First-principles data

Formula	Symmetry	Case	Theory	Remark	Result
RhSe7Y8	Cmmm	-	r²SCAN	-	bulk modulus B_0 75 GPa
Hf3N4	C2/m	Co_Hf defect, site 4i at 0.23 0 0.73	r2SCAN with HSE06 band edges	further charges may be stable	spectral width of the emission at room temperature (e⁻ capture, initial q = 0) 0.41 eV
La3SnO	C2/m	-	r2SCAN+rVV10	-	elastic constant C46 -3.3 GPa
C3Cr2Np2	C2/m	-	r²SCAN	-	magnetic moment 0.0 μ_B/atom
Y2CH2	P-3m1	-	r²SCAN	-	EFG tensor eigenvalue V_zz for Y 1.36 ×10²¹ V/m²; (V_xx − V_yy)/V_zz at the Y site 0.00; EFG tensor eigenvalue V_zz for C 0.61 ×10²¹ V/m²; (V_xx − V_yy)/V_zz at the C site 0.00; EFG tensor eigenvalue V_zz for H 0.05 ×10²¹ V/m²; (V_xx − V_yy)/V_zz at the H site 0.00
C3Si5	R3m	+2% uniaxial strain along [0001]	Tersoff (force field)	-	minimum optical phonon frequency ω_min at the Γ point (imaginary modes negative) 128.4 1/cm
CaZrTeO6	P312	-	r²SCAN	-	conduction-band effective mass parallel to the ab plane 0.53 m0; effective electron mass in the c direction 0.83 m0
PaCuGe	P63/mmc	-	r²SCAN	-	magnetic moment 0.0 μ_B/atom
Ru3Sc2Ta	P4/mmm	-	r²SCAN	-	per-atom electron population of the occupied Sc(3d) states 1.8; occupied Sc 3d band center relative to the Fermi level -1.98 eV; per-atom electron population of the occupied Ta(5d) states 3.7; occupied Ta 5d band center relative to the Fermi level -3.21 eV; per-atom electron population of the occupied Ru(4d) states 7.4; occupied Ru 4d band center relative to the Fermi level -2.28 eV
(010) AsBa2NZn surface	P21/m	8.3 Å film	BEEF-vdW	-	surface IP 3.2 eV
Li3WN3	R3m	-	r²SCAN	-	atomic volume 10 Å³/atom
S3Y4Zn	I4/mmm	-	r²SCAN	-	plasma frequency 2.5 eV; v_F,rms 0.43 ×10⁶ m/s; logarithmic average phonon frequency ω_log 19 meV; ħω̄_2 22 meV; product λ⟨ω²⟩ of electron-phonon coupling strength and mean-square phonon energy 90 meV²; phonon energy at 50% of the integrated e-ph coupling strength λ 18 meV
Sr2HfTiO6	P4/mmm	at 2.5 GPa	DFT-LDA	-	atomic volume 12 Å³/atom
α-Sb2Te3	-	v_Te defect, site 6c at 0 0 0.21, in the growth that favours it most	r2SCAN+rVV10 with HSE06 band edges	further charges may be stable	charge-state +2 formation energy (E_F at the VB maximum) 1.01 eV; charge-state 0 formation energy (E_F at the VB maximum) 1.22 eV
Ge3La2Rh4Y	P-4m2	-	r²SCAN	-	atomic volume 20 Å³/atom
MgTiO2	R3m	-	HSE	-	magnetic moment 0.0 μ_B/atom
CdCs2Se4Sn	I-42m	-	r2SCAN+rVV10	-	formation energy per atom -1.0 eV/atom
FLa2O5Sb	P21/c	-	r²SCAN	-	elastic constant C11 222 GPa; elastic constant C12 103 GPa; elastic constant C13 89.4 GPa; elastic constant C22 211 GPa; elastic constant C23 110 GPa; elastic constant C33 276 GPa
PaPdS3Tl	Cmcm	-	r2SCAN+rVV10	-	average partial charge on thallium by Bader partitioning 0.62 e; average partial charge on palladium by Bader partitioning -0.01 e; average partial charge on protactinium by Bader partitioning 2.24 e; average partial charge on sulfur by Bader partitioning -0.95 e
InLa3	P63/mmc	-	r²SCAN	-	per-atom electron population of the occupied La(5d) states 2.3; occupied La 5d band center relative to the Fermi level -1.12 eV; per-atom electron population of the occupied La(4f) states 0.1; occupied La 4f band center relative to the Fermi level -0.78 eV; per-atom electron population of the occupied In(5s) states 1.1; occupied In 5s band center relative to the Fermi level -5.30 eV
P63/mmc Mo2GaC(0001) on Fd-3m PrMg2(111)	-	-	r2SCAN+rVV10	-	work of interfacial separation 3.36 J/m^2; shortest interfacial contact distance 2.86 Å; contact potential 0.88 eV
Ga11LaO20Sr2	Cm	-	r²SCAN	-	mean atoms-in-molecules (AIM) basin volume for Sr 18.0 Å³; mean atoms-in-molecules (AIM) basin volume for La 19.5 Å³; mean atoms-in-molecules (AIM) basin volume for Ga 8.3 Å³; mean atoms-in-molecules (AIM) basin volume for O 14.2 Å³
Pd2RhSb	P4/mmm	-	r²SCAN	-	lightness (L*) 82; CIE a* 0.00; CIE b* -2; metric chroma C*_ab 2
Ag4InY	F-43m	-	SevenNet-l3i5 (machine-learned potential)	-	longitudinal wave velocity of the polycrystalline aggregate 3.379 km s⁻¹; transverse acoustic velocity v_T in polycrystalline form 1.331 km s⁻¹; Debye temperature from elastic wave velocities 163.0 K